crystal & space group & method & remark & result \\
\hline
Cd3HgTe3S & Cm & Stillinger-Weber (force field) & - & cell volume V (16 atoms) 503.4 Å³ \\
AlBa3FO4 & I4/mcm, No. 140 & DFT (r2SCAN) & - & unit-cell volume 601.7 Å³; number of formula units Z 4; volume per atom 16.71 Å³ \\
Au3Mn2Pd3 & Pmmm, No. 47 & DFT (r2SCAN) & - & unit-cell volume (Z = 1) 126.4 Å³ \\
BaInSb & P3m1, No. 156 & DFT (LDA) & - & unit cell volume 100.7 Å³; number of formula units Z 1; volume per atom 33.55 Å³ \\
Br8Fe2KPd & Cm, No. 8 & r2SCAN+U+rVV10 & - & conventional cell volume (Z = 2) 724.3 Å³; volume per atom 30.18 Å³ \\
Li2O6TeW & P21/c, No. 14 & r2SCAN+rVV10 & - & volume of the unit cell (40 atoms) 477.2 Å³ \\
Ge2NiRu2 & I4mm, No. 107 & DFT (r2SCAN) & - & cell volume V 130.7 Å³; number of atoms in the cell 10 \\
Ga2MgPt2 & Cm, No. 8 & DFT (PBEsol) & - & conventional cell volume (Z = 2) 166.6 Å³ \\
Ag2HfO6S & R3, No. 146 & DFT (r2SCAN) & - & conventional cell volume (hexagonal axes, Z = 3) 368.1 Å³ \\
germanium telluride (GeTe) & Cmcm, No. 63 & DFT (LDA) & doubtful: it relaxed to a cell whose proportions differ from the given one's by over 8% & conventional cell volume 231.0 Å³; number of atoms in the cell 8; volume per atom 28.88 Å³ \\
CGeSi2 & Pmm2, No. 25 & rev-vdW-DF2 & - & cell volume V (4 atoms) 63.20 Å³ \\
Ca2AuPd & P4/mmm & LAK & - & volume of the unit cell 96.29 Å³; number of atoms in the cell 4 \\
AuCs4P2Rb & R-3m, No. 166 & PET-MAD-S 1.6+D3(BJ) (machine-learned potential) & - & unit cell volume (hexagonal axes, 24 atoms) 867.3 Å³ \\
GdO6RhSr3 & R-3c, No. 167 & DFT (r2SCAN) & - & cell volume (hexagonal axes) 947.8 Å³; number of atoms in the cell 66 \\
Ca3Ge3In2O12 garnet & - & DFT (r2SCAN) & - & unit cell volume 2002 Å³; number of atoms in the cell 160; volume per atom 12.51 Å³ \\
nickel metaborate (NiB2O4) & I-42d, No. 122 & r2SCAN+U & - & volume of the conventional unit cell 757.7 Å³; number of formula units Z 12 \\
Pb3HgBr6 & P21/m & r2SCAN+rVV10 & - & unit cell volume 624.2 Å³; number of atoms in the cell 20 \\
Ag3Au3Cu2 & P-4m2, No. 115 & MACE-MPA-0 (machine-learned potential) & - & unit cell volume (8 atoms) 133.0 Å³ \\
TiVCr & Cmcm & DFT (r2SCAN) & - & volume of the conventional unit cell 171.2 Å³; number of formula units Z 4; volume per atom 14.27 Å³ \\
ordered Si0.5Sn0.5 & Cm, No. 8 & DFT (PBEsol) & - & unit-cell volume 319.0 Å³; number of atoms in the cell 12 \\
Ta6MoW4Ru & Imm2 & DFT (r2SCAN) & - & unit cell volume (Z = 2) 397.8 Å³ \\
hexagonal antiperovskite Ba3NSb & P63/mmc & PET-OMAD-S+D3(BJ) (machine-learned potential) & - & unit cell volume (10 atoms) 302.5 Å³ \\
Na2NiO4Tc & P2/c, No. 13 & r2SCAN+U & - & cell volume V (Z = 2) 171.8 Å³ \\
GaLiMg3 & Cmcm, No. 63 & DFT (r2SCAN) & - & unit-cell volume 382.2 Å³; number of atoms in the cell 20; volume per atom 19.11 Å³ \\